First-principles data

| crystal | symmetry | case | method | remark | result | experiment |
|---|---|---|---|---|---|---|
| CaPdSeO6 | P312 | - | DFT (r2SCAN) | - | modulus of rigidity 60.1 GPa; modulus of elasticity in tension 155 GPa; Poisson's ratio 0.29; crystallographic density D_x 4.91 g/cm^3; bulk modulus 111 GPa; elastic anisotropy index Aᵁ 0.71 | - |
| non-crystalline B15Cr15Fe70 | - | - | DFT (r2SCAN) | a learned potential made the glass; this method failed its lab check | lattice thermal conductivity κ_L at 300 K 0.92 W/mK | - |
| Fe2SbBr8 | C2/m | - | r²SCAN+U+rVV10 | - | mean net atomic charge of Fe from Bader analysis 1.25 e; mean net atomic charge of Sb from Bader analysis 1.48 e; mean net atomic charge of Br from Bader analysis -0.50 e | - |
| RbSnS4 | P2_1/c | - | r²SCAN+rVV10 | - | hull distance 0.0 meV per atom; cohesive energy (E_coh) 3.48 eV atom⁻¹; crystallographic density D_x 3.29 g/cm^3; formation enthalpy with spin-orbit coupling -0.712 eV atom⁻¹ | density = 3.29 g/cm³ (α, monoclinic, calculated from X-ray cell) |
| K3MnCr2S6 | C2/m | - | hybrid DFT (HSE06) | - | theoretical band gap 0.80 eV | - |
| C49-TiSi2(010)/Si(001) interface with In substituted for Si | - | 1.69×10¹⁴ cm⁻² | DFT (r2SCAN) | a nearly equal site gives another shift; the contact is strongly strained; an idealized interface; this method failed its lab check | E(X_Si, bulk C49-TiSi2) − E(main interface site) 1.49 eV | - |
| CuCr5Se8 | F-43m | - | DFT (r2SCAN) | - | volume per atom 20.6 Å^3/atom | - |
| La4Pd2O | I4/mmm | - | DFT (r2SCAN) | - | unscreened free-carrier plasma energy ħω_p 2.76 eV; smallest principal Drude plasma energy ħω_p 1.71 eV; lowest-energy plasmon 11.49 eV; fraction of incident sunlight absorbed by an opaque specimen 49 %; fraction of daylight transmitted by a 10-nm-thick film 35 %; spectral width of the hyperbolic regime 0.00 eV | - |
| HgZn4S3Se2 | Imm2 | - | vdW-DF-cx | - | theoretical smallest valence-to-conduction band gap at the same k-point 1.063 eV | - |
| Ru2VGa | Fm-3m | - | r²SCAN with spin–orbit coupling | The undoped crystal's own electrons and holes change the coefficient by 10 μV/K or more up to 10²¹ per cm³ at 300 K, up to 10²¹ at 600 K and up to 10²¹ at 900 K, and the second set's often at heavier doping and lower temperature too. Those values hang on the overlap, and on giving electrons and holes the same relaxation time. HSE06 gives these bands no gap | intrinsic carrier conc. (T = 300 K) 9.2e+20 per cm³; intrinsic carrier conc. (T = 600 K) 9.7e+20 per cm³; intrinsic carrier conc. (T = 900 K) 1.1e+21 per cm³ | - |
| BaCuV2O7 (100) surface | Pnma | O-terminated, with O and V beneath | DFT (r2SCAN) | - | outward relaxation of surface O atoms relative to the slab center -0.14 Å | - |
| YSc2Si4 | Immm | - | DFT (r2SCAN) | - | B_0 104 GPa | - |
| BaCuSi3 | I4mm | - | DFT (r2SCAN) | - | volume per atom 19.4 Å^3/atom | - |
| Tl2HgSiSe4 | I-42m | - | HSE06 with spin–orbit coupling | - | Seebeck coefficient at zero doping and 600 K with 1/τ(E) ∝ DOS(E) -544 μV/K; Seebeck coefficient at zero doping and 900 K with 1/τ(E) ∝ DOS(E) -408 μV/K | - |
| Cs2ThUS6 | Fm-3m | - | r²SCAN+rVV10 shifted to the HSE06 gap | - | refractive index extrapolated to infinite wavelength 2.59; electronic part of the relative permittivity (ε_el) 6.68; real refractive index (589 nm) 3.92; direct absorption onset at α = 1 μm⁻¹ 2.09 eV; theoretical absorption onset energy minus bandgap 0.53 eV; direct absorption onset at α = 10 μm⁻¹ 2.13 eV | - |
| LuCo3 | R-3m | r²SCAN-relaxed geometry | RPA | from ferromagnetic hcp Co | formation energy from the elements -0.16 eV atom⁻¹ | - |